Computed values

When alpha-vanadium pentoxide is calculated with hybrid DFT (HSE06), the ε$_∞$ is 4.73, the RI is 2.18, the Δn is 0.411, the R (below E$_g$) is 0.137 and the α$_{el}$ is 11.4 Å³ per formula unit. Experiment gives it an electronic permittivity of 4 and a refractive index of 2.42. We ran HSE06 with spin–orbit coupling on a Zn$_{0.9375}$Mg$_{0.0625}$S$_{0.1875}$Se$_{0.8125}$/Al$_{0.9375}$Ga$_{0.0625}$As$_{0.9375}$Sb$_{0.0625}$ heterostructure on a (110) GaAs substrate and found that its valence band lineup (first layer measured from the second layer) is -0.864 eV, its computed band gap of the first layer is 2.44 eV and its computed band gap of the second layer is 1.77 eV. When triclinic Mn$_2$K$_2$Br$_7$ in P-1 is calculated with r2SCAN+U+rVV10, the EFG tensor eigenvalue V$_{zz}$ for K is 1.46 ×10²¹ V/m², the η$_Q$(K) is 0.98, the magnitude of e²qQ/h at the K site is 2.14 MHz, the highest-frequency K NQR line is 1.23 MHz, the EFG tensor eigenvalue V$_{zz}$ for Mn is -4.59 ×10²¹ V/m² and the η$_Q$(Mn) is 0.97. We ran DFT (r2SCAN) on triclinic AmLaLiSbO$_6$ in P-1 and found that its energy above the ground-state hull is 27 meV/atom, its atomization energy per atom is 5.44 eV/atom, its ρ$_{calc}$ is 7.97 g/cm3 and its ΔH$_f$ (incl. SOC) is -2.713 eV/atom. We ran DFT (r2SCAN) on tetragonal Ni$_4$Hf$_3$Sb$_4$ in I-42m and found that its V/N is 19.8 Å^3/atom. We ran DFT (r2SCAN) on NASICON-type potassium zirconium phosphate and found that its energy above the ground-state hull is 0.0 meV/atom, its atomization energy per atom is 6.11 eV/atom and its ρ$_{calc}$ is 3.15 g/cm3. Measurements on it find a density of 3.206 g/cm³ (kosnarite, single crystal, calculated from X-ray cell). We ran DFT (r2SCAN) on monoclinic V$_5$Se$_4$ in C2/m (at 600 K) (remark: metallic, and in good metals electrons carry most of the heat; the lattice part leaves out scattering by electrons, so may be too high) and found that its a-axis lattice thermal conductivity is 2.5 W/(m·K), its κ$_{ph}$ ∥ b is 5.4 W/(m·K) and its lattice thermal conductivity along the c axis is 2.8 W/(m·K). When orthorhombic Ni$_2$YAsN in Cmcm is calculated with DFT (r2SCAN), the maximum ρλ over the transport axes is 17.1 ×10⁻¹⁶ Ω m². When triclinic Co$_2$GeF$_8$ in P-1 is calculated with r2SCAN+U (remark: without LO-TO splitting), the top zone-centre optical mode is 653 cm⁻¹. We ran hybrid DFT (HSE06) on orthorhombic Be$_2$LiBO$_4$ in Pmn2$_1$ and found that its computed band gap is 9.73 eV. When Sc2NiAg in P4/mmm is calculated with DFT (r2SCAN), the EFG tensor eigenvalue V$_{zz}$ for Sc is 0.25 ×10²¹ V/m², the η$_Q$(Sc) is 0.50, the magnitude of e²qQ/h at the Sc site is 1.33 MHz, the highest-frequency Sc NQR line is 0.278 MHz, the EFG tensor eigenvalue V$_{zz}$ for Ag is 0.13 ×10²¹ V/m² and the η$_Q$(Ag) is 0.00. We ran DFT (r2SCAN) on cubic Al$_2$Y$_6$O in Fm-3m and found that its ρ$_{calc}$ is 4.57 g/cm3, its E$_{compound}$ − E$_{competing}$ phases is 77 meV/atom, its atomization energy per atom is 4.72 eV/atom and its D(E$_F$) is 0.67 per eV per atom. We ran DFT (r2SCAN) on Ti3Al in P63/mmc and found that its distance between nearest titanium atoms is 2.81 Å and its shortest Ti–Al bond length is 2.83 Å. We ran DFT (r2SCAN) on monoclinic Pt$_2$RhRu in Cm and found that its EFG tensor eigenvalue V$_{zz}$ for Ru is 2.09 ×10²¹ V/m², its η$_Q$(Ru) is 0.91, its magnitude of e²qQ/h at the Ru site is 23.3 MHz, its highest-frequency Ru NQR line is 6.25 MHz, its EFG tensor eigenvalue V$_{zz}$ for Rh is 2.03 ×10²¹ V/m² and its η$_Q$(Rh) is 0.59. We ran DFT (r2SCAN) on monoclinic Y$_6$AsP$_2$Se$_3$ in C2/m and found that its interband imaginary permittivity ε″ at 3 eV is 5.4 and its interband imaginary permittivity ε″ at 5 eV is 8.0. We ran HISS on a sheet of HfTiPt2Se8 in C2 (1 layer) and found that its computed band gap is 1.62 eV.